Calculated properties

| Formula | Space group | Theory | Result |
|---|---|---|---|
| trigonal Cs2PbF6 (cesium lead fluoride) | P-3m1 | HSE | unit cell volume 187.5 Å³; number of atoms in the cell 9; volume per atom 20.84 Å³ |
| rhombohedral Sn3Pb6Si (tin lead silicide) | R3m | LDA | unit cell volume (hexagonal axes) 1019 Å³; number of atoms in the cell 30 |
| tetragonal MgCdS2 (magnesium cadmium sulfide) | P-4m2 | r²SCAN | unit cell volume 95.92 Å³; number of atoms in the cell 4 |
| SnTe7S16 | R-3m | HSE06+D3 | unit cell volume (hexagonal axes) 1675 Å³; number of formula units Z 3 |
| tetragonal Li4OCl2 | I4/mmm | r²SCAN | unit cell volume (14 atoms) 184.8 Å³; volume per atom 13.20 Å³ |
| cubic Ta-Mn-Ru compound TaMn4Ru | F-43m | rVV10 | unit cell volume 302.9 Å³; number of atoms in the cell 24; volume per atom 12.62 Å³ |
| tetragonal K-Au-Ga compound KAu3Ga4 | P4/mmm | r²SCAN | unit cell volume (Z = 1) 169.7 Å³; volume per atom 21.21 Å³ |
| cubic Pb3As4 (lead arsenide) | P-43m | GGA-PBEsol | unit cell volume 200.0 Å³; number of formula units Z 1; volume per atom 28.57 Å³ |
| orthorhombic MnFeO3 (manganese iron oxide) | Ibca | r2SCAN+U | unit cell volume 843.2 Å³; number of atoms in the cell 80 |
| orthorhombic NiSiO4 | Cmcm | r2SCAN+U | unit cell volume (Z = 4) 235.7 Å³ |
| tetragonal Ti-W-Ir compound Ti3WIr2 | P4/mmm | r2SCAN+rVV10 | unit cell volume (6 atoms) 90.21 Å³ |
| cubic Zn-Sn compound Zn2Sn | Fm-3m | WC | unit cell volume 254.1 Å³; number of atoms in the cell 12; volume per atom 21.17 Å³ |
| monoclinic Pd-Pt-Au compound PdPtAu | C2/m | r²SCAN | unit cell volume 190.3 Å³; number of atoms in the cell 12; volume per atom 15.86 Å³ |
| hexagonal germanium | P63/mcm | GGA-PBE | unit cell volume 154.7 Å³; number of atoms in the cell 8 |
| trigonal In6N3PAs2 | P31m | r²SCAN | unit cell volume (Z = 1) 253.3 Å³ |
| tetragonal Sc4AlN5 (scandium aluminum nitride) | I4/mmm | GGA-PBEsol | unit cell volume 214.2 Å³; number of formula units Z 2 |
| monoclinic Hg-Sn compound Hg3Sn | C2/m | GGA-PBEsol | unit cell volume 201.0 Å³; number of formula units Z 2 |
| MgNi2In | P4/mmm | vdW-DF-cx | unit cell volume 58.11 Å³; number of atoms in the cell 4 |
| monoclinic Sm4Al2O9 (samarium aluminum oxide) | P21/c | r²SCAN | unit cell volume 869.4 Å³; number of formula units Z 4 |
| rhombohedral SrAl2SnO6 (strontium aluminum tin oxide) | R32 | rigid-ion Morse (force field) | unit cell volume (hexagonal axes, Z = 3) 315.4 Å³ |
| tetragonal CaAc2O4 (calcium actinium oxide) | I4/mmm | r²SCAN | unit cell volume (14 atoms) 238.2 Å³ |
| rhombohedral Li2HfWO6 (lithium hafnium tungsten oxide) | R3 | SevenNet-0 (machine-learned potential) | unit cell volume (hexagonal axes) 331.9 Å³; number of atoms in the cell 30; volume per atom 11.06 Å³ |
| wurtzite mercuric selenide | P63mc | GGA-PBE | unit cell volume (Z = 2) 123.1 Å³ |
| hexagonal Zr-Pd-Al compound ZrPdAl | P63/mmc | r²SCAN | unit cell volume 105.9 Å³; number of atoms in the cell 6 |
| monoclinic Ca2LaYGa4Si4 | C2/m | HISS | unit cell volume (24 atoms) 515.3 Å³ |
| tetragonal Ni-Al compound Ni7Al | I4/mmm | r²SCAN | unit cell volume 172.0 Å³; number of formula units Z 2 |
| monoclinic CoAuSe4 (cobalt gold selenide) | P2/m | r²SCAN | unit cell volume 127.8 Å³; number of formula units Z 1; volume per atom 21.30 Å³ |
| trigonal lithium aluminum disulfide | P3m1 | PET-MAD-S 1.6 (machine-learned potential) | unit cell volume 79.16 Å³; number of atoms in the cell 4 |
| perovskite KNiF3 | Pm-3m | LDA | unit cell volume (Z = 1) 59.45 Å³; volume per atom 11.89 Å³ |
| tetragonal HfZrN2 (hafnium zirconium nitride) | P4/mmm | GGA-PBEsol | unit cell volume 46.38 Å³; number of atoms in the cell 4 |
| orthorhombic YTaN2O | Ima2 | MACE-MPA-0 (machine-learned potential) | unit cell volume 254.5 Å³; number of formula units Z 4; volume per atom 12.73 Å³ |
| rhombohedral Mg9Zn2As4Te5 | R-3m | r2SCAN+rVV10 | unit cell volume (hexagonal axes, Z = 3) 1372 Å³ |